{"compound": "LaMnO4", "space_group": "I41/amd", "method": "r2SCAN+U", "pressure derivative of the band gap [meV/GPa]": 4.7, "theoretical V(dE_g/dV) [eV]": -0.50, "theoretical V(∂E_g^dir/∂V) [eV]": -0.72, "logarithmic derivative of the magnetic moment with respect to volume": 0.20, "bulk modulus under hydrostatic loading [GPa]": 107}
{"compound": "PdSc3O6", "space_group": "R-3", "method": "r2SCAN shifted to the HSE06 gap", "refractive index n (λ → ∞)": 2.22, "high-frequency dielectric constant ε_∞": 4.93, "n at 589 nm": 2.36, "double refraction at long wavelengths": 0.055, "birefringence at 589 nm": 0.036, "direct absorption onset at α = 1 μm⁻¹ [eV]": 2.50}
{"compound": "Pm-3m ThRh3(111) on Fm-3m Cu(111), fit 2", "method": "r2SCAN+rVV10", "W_sep [J/m2]": 3.40, "minimum interfacial distance [Å]": 2.46, "contact potential difference [eV]": -0.978}
{"compound": "HfSe2I2", "space_group": "P-1", "method": "BEEF-vdW", "formation energy [eV atom⁻¹]": -0.95}
{"compound": "Eu2O2(SO4)", "space_group": "C2/c", "method": "vdW-DF-cx", "length of lattice vector a [Å]": 13.599, "lattice constant b [Å]": 4.211, "length of lattice vector c [Å]": 8.160, "crystallographic angle β [deg]": 107.83}
{"compound": "RbH2BrF8", "space_group": "C2/m", "method": "r²SCAN", "energy above the convex hull [meV atom⁻¹]": 39, "E_coh [eV atom⁻¹]": 2.72, "density ρ [g/cm³]": 2.87}
{"compound": "ordered Cd0.5Zn0.5Te", "space_group": "I-42d", "system": "Te vacancy (V_Te)", "method": "DD-RSH-CAM", "(2+/0) transition level above the valence band [eV]": 0.96, "(2+/0) transition level below the conduction band [eV]": 1.35, "(0/2-) transition level above the valence band [eV]": 1.95, "(0/2-) transition level below the conduction band [eV]": 0.36}
{"compound": "K2PaF6", "space_group": "P42/mnm", "method": "r²SCAN", "volume [Å^3/atom]": 21.2}
{"compound": "Pd6CoPtNi4", "space_group": "Amm2", "method": "r²SCAN", "net spin moment [Bohr magnetons per atom]": 0.68}
{"compound": "Cu2Au5In", "space_group": "I4/mmm", "method": "r²SCAN", "Au–Au nearest-neighbor distance [Å]": 2.86, "distance between the nearest gold and indium atoms [Å]": 2.86, "distance between the nearest copper and gold atoms [Å]": 2.86}
{"compound": "pyrochlore Cd2Ta2O7", "method": "r²SCAN", "energy above the convex hull [meV atom⁻¹]": 0.0, "E_coh [eV atom⁻¹]": 5.95, "density ρ [g/cm³]": 8.27, "ΔE_f with SOC [eV atom⁻¹]": -2.499}
{"compound": "SrNiRh", "space_group": "Imma", "method": "r²SCAN", "Ni 3d orbital occupancy per atom": 8.9, "normalized first moment of the occupied Ni 3d projected density of states about E_F [eV]": -1.53, "Rh 4d orbital occupancy per atom": 8.7, "normalized first moment of the occupied Rh 4d projected density of states about E_F [eV]": -1.98}
{"compound": "Ag3IBr6", "space_group": "P21", "method": "r2SCAN+rVV10", "theoretical band gap [eV]": 0.90}
{"compound": "CSi5", "space_group": "Imm2", "method": "r²SCAN", "remark": "without LO-TO splitting", "top zone-centre optical mode [cm^-1]": 753}
{"compound": "HfSn2S6", "space_group": "R-3", "system": "at 1 GPa", "method": "HSE06+D3(BJ)", "theoretical band gap [eV]": 1.28}
{"compound": "YZn2Ga2", "space_group": "P4/nmm", "method": "SevenNet-0 (machine-learned potential)", "elastic stiffness coefficient c44 [GPa]": 12.37, "Poisson's ratio (Hill)": 0.426, "polycrystalline P-wave velocity [km s⁻¹]": 3.728, "aggregate shear-wave velocity V_S [km s⁻¹]": 1.342, "Θ_D (elastic) [K]": 171.4}
{"compound": "Mg2SnSiAs4", "space_group": "I-4", "method": "r2SCAN with spin–orbit coupling", "undoped Seebeck coefficient α at 900 K (scattering rate ∝ DOS) [μV K⁻¹]": -702}
{"compound": "MnGeF6", "space_group": "P-1", "method": "r²SCAN", "volume [Å^3/atom]": 12.7}
{"compound": "SrC2O2N2", "space_group": "R3c", "system": "O vacancy (V_O), Wyck. 18b, frac. coords. 0.17 0.42 0.54", "method": "HSE", "remark": "further charges may be stable", "(2+/+) double donor level above the valence band [eV]": 0.47, "(2+/+) double donor level below the conduction band [eV]": 4.91, "(+/0) donor level above the valence band [eV]": 2.05, "(+/0) donor level below the conduction band [eV]": 3.33, "(0/2-) transition level above the valence band [eV]": 5.01, "(0/2-) transition level below the conduction band [eV]": 0.37}
{"compound": "Rb3KNa2Bi2", "space_group": "P3m1", "system": "Bi-site Te (Te_Bi) (site 1 of 2), on 1 of 8 sublattice sites", "method": "SevenNet-l3i5 (machine-learned potential)", "substitution energy [eV]": -1.41}
{"compound": "BaCaMgBi2", "space_group": "Cmc21", "method": "r2SCAN with spin–orbit coupling", "remark": "The undoped crystal's own electrons and holes change the coefficient by 10 μV/K or more up to 10¹⁸ per cm³ at 300 K, up to 10¹⁹ at 600 K and up to 10²⁰ at 900 K, and the second set's often at heavier doping and lower temperature too. Those values, of which some even have their sign reversed, hang on the gap, and on giving electrons and holes the same relaxation time. r2SCAN usually makes a gap too narrow. HSE06 gives these bands a gap of 0.11 eV", "undoped conductivity σ along lattice vector c divided by scattering time τ at room temperature [×10¹⁸ per Ω m s]": 0.32, "undoped conductivity σ along lattice vector c divided by scattering time τ at 600 K [×10¹⁸ per Ω m s]": 1.3, "undoped conductivity σ along lattice vector c divided by scattering time τ at 900 K [×10¹⁸ per Ω m s]": 2.7}
{"compound": "K2B12H12", "space_group": "Fm-3", "system": "at a temperature of 600 K", "method": "r²SCAN", "κ-weighted median phonon speed [km s⁻¹]": 2.3}
{"compound": "Ra2PuS6", "space_group": "P42/nmc", "method": "r2SCAN+rVV10", "energy above the convex hull [meV atom⁻¹]": 0.0, "E_coh [eV atom⁻¹]": 4.57, "density ρ [g/cm³]": 6.09, "ΔE_f with SOC [eV atom⁻¹]": -1.729}
{"compound": "Co2Mn0.25Zr0.75Sn", "space_group": "Fm-3m", "system": "random solid solution", "method": "r²SCAN", "volume [Å^3/atom]": 14.8}
{"compound": "ordered In0.5Al0.5N", "space_group": "Pmc21", "method": "r²SCAN", "elastic constant C11 [GPa]": 295, "elastic constant C12 [GPa]": 117, "elastic constant C13 [GPa]": 93.8, "elastic constant C22 [GPa]": 297, "elastic constant C23 [GPa]": 106, "elastic constant C33 [GPa]": 326}
{"compound": "RbHgPd2F8", "space_group": "P-1", "method": "r2SCAN shifted to the HSE06 gap", "refractive index n (λ → ∞)": 2.44, "high-frequency dielectric constant ε_∞": 5.96, "n at 589 nm": 1.63, "double refraction at long wavelengths": 1.691, "birefringence at 589 nm": 0.670, "direct absorption onset at α = 1 μm⁻¹ [eV]": 0.66}
{"compound": "Hf2Fe3Si(10-12) slab", "space_group": "P63/mmc", "method": "r2SCAN+rVV10", "work function [eV]": 3.66}
{"compound": "As5Te7I(10-1) slab", "space_group": "Cm", "system": "top layer Te, then Te and Te, from the bulk band edges", "method": "HSE", "E_vac − E_VBM [eV]": 4.97}
{"compound": "CsMnP", "space_group": "P4/nmm", "method": "r2SCAN+rVV10 shifted to the HSE06 gap", "theoretical onset energy in excess of the band gap E_g [eV]": 0.05, "direct absorption onset at α = 10 μm⁻¹ [eV]": 2.33, "direct contribution to the absorption coefficient at 589 nm [per μm]": 4.8, "theoretical maximum power conversion efficiency of a 0.5 μm thick solar cell from direct absorption [%]": 29.4}
{"compound": "KRbIn2As2O", "space_group": "Cm", "system": "shear strain of +2.25% between the [010] and [100] directions", "method": "PET-MAD-S 1.6 (machine-learned potential)", "lowest optical-branch frequency at the BZ center (negative for an imaginary mode) [cm^-1]": 68.10}
{"compound": "TlGaCl4", "space_group": "P21/m", "method": "r2SCAN+rVV10", "energy above the convex hull [meV atom⁻¹]": 16, "E_coh [eV atom⁻¹]": 3.16, "density ρ [g/cm³]": 3.77, "ΔE_f with SOC [eV atom⁻¹]": -1.358}
{"compound": "BeZnSi2As4", "space_group": "I-4", "system": "As-site O (O_As), Δμ at the growth limit of lowest defect ΔH_f", "method": "r2SCAN with HSE06 band edges", "energy of defect formation with the Fermi level at the gap centre [eV]": 3.40}